At the HSE level, ZnAuF5 (P-1) shows a calculated band gap of 3.8 eV.

At the HSE06 with spin–orbit coupling level, p-type transport in Ca(PF6)F (P-1, no. 2) (remark: The holes are so heavy that they may hop rather than move in bands, which the calculation assumes) shows a Seebeck coefficient at 900 K (doping 1e+18 per cm³) of 880 μV/K, a Seebeck coefficient at 900 K (doping 1e+19 per cm³) of 681 μV/K, a Seebeck coefficient at 900 K (doping 1e+20 per cm³) of 483 μV/K and a Seebeck coefficient at 900 K (doping 1e+21 per cm³) of 283 μV/K.

According to r²SCAN, ZrTaSb (I4/mmm, no. 139) has a bulk modulus of 141 GPa.

According to r²SCAN, Ge substituting for Ga at the As-terminated ErAs(001)/GaAs(001) interface (1.56×10¹⁴/cm²) (remark: the Fermi level reaches a band edge; a lone dopant may differ; an idealized interface; this method failed its lab check on Si and Ge) has an electron barrier of 0.52 eV and a hole barrier of 0.44 eV.

At the r2SCAN with spin–orbit coupling level, Ni9PdSb2 (P4/mmm) shows a spin magnetisation of 0.17 T.

At the r2SCAN+rVV10 level, Au3IrOF4 (P-1, no. 2) shows a largest atomic moment of 0.86 μB, a magnetisation of 0.00 T, a size of the spin polarisation at Fermi level of 0.00 % and a lead of parallel spins over the best other order of -14 meV per magnetic atom.

According to r²SCAN, Mo3Cr2MnB4(113) (Amm2, no. 38) (outermost layer Cr, subsurface MoB2 and, on the other side, outermost layer MoB, subsurface B) has a mean surface energy of 2.86 J/m² and a mean tensile surface stress averaged over directions of 2.2 N/m.

According to r2SCAN+rVV10, FrK3S2 (Pmc2_1, no. 26) has an energy above hull of 20 meV/atom, a density of 3.42 g/cm³ and a formation energy with spin-orbit coupling of -1.248 eV/atom.

According to HSE, SrNiF4 (I4/mcm, no. 140) has a calculated least direct gap of 5.03 eV.

According to HSE, Pb5Mg2Se2Te5 (R3m, no. 160) (+1.5% equibiaxial strain in (0001)) has a calculated smallest direct gap of 0.956 eV, an energy relative to the unstrained cell of 2.979 meV/atom and a mean in-plane stress, positive in tension of 1.037 GPa.

At the r2SCAN+rVV10 with HSE06 band edges level, a Si dopant on an Al site in K3Al2As3 (P2_1/m, no. 11) shows a zero phonon line (hole capture at charge 0) of 1.53 eV, a relaxation energy (hole capture at charge 0) of 0.28 eV, a mean phonon energy (hole capture at charge 0) of 24 meV, a lower bound on the Huang Rhys factor (hole capture at charge 0) of 11.7, a classical barrier to nonradiative capture (hole capture at charge 0) of 1.40 eV and an emission peak if radiative (hole capture at charge 0) of 1.25 eV.

According to r²SCAN, YAuZn (Pnma, no. 62) has a width of hyperbolic range of 0.00 eV and a mean interband ε2 from 800 to 2500 nm of 43.

According to HSE, Na3Si3N5 (P21) has a calculated band gap of 4.3 eV.

According to r2SCAN+rVV10, Sr2CaMgSe4 (P2/m, no. 10) has a rms displacement along one axis at 0 K (Sr) of 0.043 Å, a rms displacement along one axis at 0 K (Ca) of 0.051 Å, a rms displacement along one axis at 0 K (Mg) of 0.069 Å and a rms displacement along one axis at 0 K (Se) of 0.044 Å.

At the r2SCAN with HSE06 band edges level, a vacancy on the N sublattice in ZnWN2 (P6_3/mmc, no. 194) shows a zero phonon line (electron capture at charge 0) of 0.49 eV, a relaxation energy (electron capture at charge 0) of 0.25 eV, a mean phonon energy (electron capture at charge 0) of 43 meV, a lower bound on the Huang Rhys factor (electron capture at charge 0) of 5.9 and a classical barrier to nonradiative capture (electron capture at charge 0) of 0.06 eV.

At the HSE level, CuAuSn2Se4 (Fmm2) shows a calculated band gap with spin-orbit coupling of 0.00 eV.

At the r2SCAN+U level, fayalite (Fe2SiO4) shows a formation energy of -2.2 eV per atom. In the lab, it shows a formation enthalpy of -1479.3 kJ/mol, or -2.1903 eV/atom (fayalite, 298 K).

At the GGA-PBEsol level, Ag5Se2S (Imm2, no. 44) shows a formation energy of 0.0 eV per atom.

At the r²SCAN level, BaZnSi (P-6m2, no. 187) shows a mean Bader basin volume (Ba) of 28.5 Å³, a mean Bader basin volume (Zn) of 21.3 Å³ and a mean Bader basin volume (Si) of 30.4 Å³.

At the GGA-PBEsol level, a neutral vacancy on the N sublattice (next to 3 Hf and 3 Zr) in HfZrMoN3 (P6_3mc, no. 186) (48-atom supercell) shows a density of states within about 0.4 eV of the Fermi level of 0.497 states/eV per atom.

According to r2SCAN+U, Pb2VO(AsO4)2 (P2_1/c, no. 14) has an energy above hull of 0.0 meV/atom, a density of 6.73 g/cm³ and a formation energy with spin-orbit coupling of -1.684 eV/atom.

According to r2SCAN+rVV10, C11H8Cl2CuN2O (P-1, no. 2) has a magnetic moment of 0.0 μB per atom.

According to r2SCAN+rVV10, amorphous ZrHfLaOx (Zr:Hf:La = 50:42:8) (remark: a learned potential made the glass) has a harmonic heat capacity (100 K) of 0.142 J/(g K), a harmonic heat capacity (150 K) of 0.216 J/(g K), a harmonic heat capacity (200 K) of 0.273 J/(g K), a harmonic heat capacity (250 K) of 0.316 J/(g K), a harmonic heat capacity (300 K) of 0.346 J/(g K) and a harmonic heat capacity (400 K) of 0.385 J/(g K).

According to DD-r2SCANH, LiTlTiF6 (P312, no. 149) (+3% equibiaxial strain in (0001), other strain components zero) has a calculated band gap of 7.7 eV.

At the r2SCAN+rVV10 level, C17H16ClNO (P2_1, no. 4) shows a field gradient Vzz (O) of -14.6 ×10²¹ V/m², a field gradient's asymmetry (O) of 0.39, a quadrupole coupling size (O) of 9.02 MHz, a highest NQR line (O) of 2.63 MHz, a field gradient Vzz (N) of -7.26 ×10²¹ V/m² and a field gradient's asymmetry (N) of 0.28.

At the PBEsol+DMFT level, SnMoSe4 (Cm, no. 8) (8 GPa) shows a calculated band gap of 0.0 eV.

At the r2SCAN with the coupling to phonons level, Sc2AsS (R-3m, no. 166) (spin-orbit: if heavy) shows a Sommerfeld coefficient γ in r2SCAN, with any correction for spin-orbit coupling of 4.59 mJ/(mol K²).

According to r²SCAN, WPdPt14 (P4/mmm) has a permittivity at 633 nm (ε1) of -24 and a permittivity at 633 nm (ε2) of 28.

At the r²SCAN level, Cs2KRhF6 (Fm-3m, no. 225) shows an electron Frohlich coupling of 10.0 and a mean longitudinal polar phonon of 26 meV.

At the HSE level, S on the Al site in chalcopyrite CuAlS2 shows a transition level above valence band (-2/-3) of 2.37 eV and a transition level below conduction band (-2/-3) of 0.79 eV.

At the r2SCAN+rVV10 level, B1 HoAs(100) grown on hexagonal Hf(0001) shows a work of separation of 2.24 J/m², a shortest distance across of 2.72 Å and a contact potential of -0.62 eV.

At the r2SCAN+U level, Sr5Ca3Mn7FeO24 (Cm, no. 8) shows a states at the Fermi level per eV per atom of its element (Sr 4d) of 0.004, a states at the Fermi level per eV per atom of its element (Ca 3d) of 0.004, a states at the Fermi level per eV per atom of its element (Mn 3d) of 0.020, a states at the Fermi level per eV per atom of its element (Fe 3d) of 0.17 and a states at the Fermi level per eV per atom of its element (O 2p) of 0.076.